Calculated properties

orthorhombic Cu₅InTh (#62) was studied in r2SCAN, where its energy above hull equals 0.0 meV/atom, its cohesive energy equals 4.20 eV/atom, its states at Fermi level equals 0.36 per eV per atom, its unenhanced Sommerfeld coefficient equals 6.02 mJ/(mol K²), its density equals 9.99 g/cm³ and its formation energy with spin-orbit coupling equals -0.235 eV/atom.